At the r2SCAN+rVV10 level, 1T-MnSe2 shows an energy above the convex hull of 0.0 meV/atom, a cohesion energy of 3.64 eV per atom, a density of states at the Fermi energy of 0.28 per eV per atom, a γ_band of 1.95 mJ/(mol K²) and a mass per unit volume of 5.66 g/cm3.
According to DFT-PBEsol, Sc2Se2Te (Immm) has a lowest zone-center optical phonon frequency (negative if imaginary) of 47.83 cm-1, an average linear thermal expansion coefficient at 300 K of 12.60 ppm/°C, a Grüneisen parameter at 300 K of 1.054, a heat capacity Cp at 300 K of 119.85 J/(mol K) and a S_298.15 of 186.45 J/(mol K).
According to DFT-r2SCAN, brannerite-type ThTi2O6 has a CV,m at 50 K of 26.1 J/(mol K), a CV,m at 100 K of 67.5 J/(mol K), a CV,m at 200 K of 135.0 J/(mol K), a CV,m at 298 K of 171.0 J/(mol K), a CV,m at 600 K of 207.9 J/(mol K) and a CV,m at 1000 K of 217.8 J/(mol K).
According to PBEsol+DMFT, RuZn7 (Fm-3m) (-2% uniaxial strain along [001]) has a Sommerfeld parameter γ of 9.256 mJ/(mol K²).
At the PET-OMAD-S (machine-learned potential) level, Sc2Pt2BiSb (P-4m2) shows an average linear thermal expansion coefficient at 300 K of 9.741 ppm/°C, a Grüneisen parameter at 300 K of 1.779, a heat capacity Cp at 300 K of 144.90 J/(mol K) and a S_298.15 of 220.32 J/(mol K).
At the DFT-r2SCAN level, Y2OS2 (P21/c) shows a CV,m at 50 K of 20.5 J/(mol K), a CV,m at 100 K of 58.0 J/(mol K), a CV,m at 200 K of 96.0 J/(mol K), a CV,m at 298 K of 110.0 J/(mol K), a CV,m at 600 K of 120.5 J/(mol K) and a CV,m at 1000 K of 123.0 J/(mol K).
According to r2SCAN+rVV10, CdZnTeSe (R3m) has a S_vib at 50 K of 30.4 J/(mol K), a S_vib at 100 K of 71.2 J/(mol K), a S_vib at 200 K of 129.6 J/(mol K), a S_vib at 298 K of 167.2 J/(mol K), a S_vib at 600 K of 235.6 J/(mol K) and a S_vib at 1000 K of 286.4 J/(mol K).
According to DFT-r2SCAN, LaRh2Pt3 (Cmmm) has an energy above the convex hull of 8 meV/atom, a cohesion energy of 5.99 eV per atom, a density of states at the Fermi energy of 0.69 per eV per atom, a γ_band of 9.72 mJ/(mol K²), a mass per unit volume of 14.21 g/cm3 and a SOC-corrected formation energy of -0.662 eV per atom.
At the DFT-r2SCAN level, CaGaB3O7 (Cmme) shows a CV,m at 50 K of 13 J/(mol K), a CV,m at 100 K of 50 J/(mol K), a CV,m at 200 K of 118 J/(mol K), a CV,m at 298 K of 170 J/(mol K), a CV,m at 600 K of 248 J/(mol K) and a CV,m at 1000 K of 278 J/(mol K).
According to r2SCAN+U+rVV10, Co2(TeO3)Cl2 (P21/m) has a S_vib at 50 K of 19.2 J/(mol K), a S_vib at 100 K of 63.2 J/(mol K), a S_vib at 200 K of 145.6 J/(mol K), a S_vib at 298 K of 208.0 J/(mol K), a S_vib at 600 K of 333.6 J/(mol K) and a S_vib at 1000 K of 432.0 J/(mol K).
At the DFT-r2SCAN level, wolframite-type ScTaO4 shows a CV,m at 50 K of 13.2 J/(mol K), a CV,m at 100 K of 40.8 J/(mol K), a CV,m at 200 K of 86.4 J/(mol K), a CV,m at 298 K of 111.6 J/(mol K), a CV,m at 600 K of 137.4 J/(mol K) and a CV,m at 1000 K of 145.2 J/(mol K).
According to DFT-r2SCAN, YAgGa2 (Cmcm) has an energy above the convex hull of 62 meV/atom, a cohesion energy of 3.69 eV per atom, a density of states at the Fermi energy of 0.36 per eV per atom, a γ_band of 3.40 mJ/(mol K²) and a mass per unit volume of 7.22 g/cm3.
According to r2SCAN+DMFT at 600 K with a fixed double counting, Ti2Co3RhIn2 (P4/nmm) (double counting: fixed, bands: r2scan, kelvin: 600) has a DMFT magnetic-ion character of the band-edge states (lesser of the two edge values, 0 if there is no gap or a broad band defines it) of 0.00 % and an electronic heat capacity coefficient by DMFT of 38.4 mJ/(mol K²).
According to DFT-r2SCAN, BaZn2Ge2 (P4/nmm) has an energy above the convex hull of 9 meV/atom, a cohesion energy of 2.98 eV per atom, a density of states at the Fermi energy of 0.29 per eV per atom, a γ_band of 3.35 mJ/(mol K²) and a mass per unit volume of 6.36 g/cm3.
According to r2SCAN+rVV10, In3Sn2Bi2 (Immm) has an energy above the convex hull of 111 meV/atom, a cohesion energy of 2.76 eV per atom, a density of states at the Fermi energy of 0.53 per eV per atom, a γ_band of 8.75 mJ/(mol K²), a mass per unit volume of 8.35 g/cm3 and a SOC-corrected formation energy of 0.091 eV per atom.
According to DFT-r2SCAN, Eu2VO4(SO4) (I-4m2) has an energy above the convex hull of 0.0 meV/atom, a cohesion energy of 5.62 eV per atom, a density of states at the Fermi energy of 0.89 per eV per atom, a γ_band of 25.3 mJ/(mol K²) and a mass per unit volume of 5.09 g/cm3.